Formula; Symmetry; System; Method; Remark; Result
Ca3ZnON2; P4/mmm; holes in the valence band; r²SCAN + SOC; The undoped crystal's own electrons and holes change the coefficient by 10 μV/K or more up to 10¹⁹ per cm³ at 900 K, and the second set's often at heavier doping and lower temperature too. Those values hang on the gap, and on giving electrons and holes the same relaxation time. r2SCAN usually makes a gap too narrow. HSE06 gives these bands a gap of 1.47 eV; "highest power factor normalised by the relaxation time at 300 K 10 ×10¹⁰ W/(m K² s); highest power factor normalised by the relaxation time at 600 K 23 ×10¹⁰ W/(m K² s); highest power factor normalised by the relaxation time at 900 K 34 ×10¹⁰ W/(m K² s)"
NbFePt2; P4/mmm; on the lattice of NbZnPt2; r²SCAN; -; net magnetic moment μ 0.48 μ_B/atom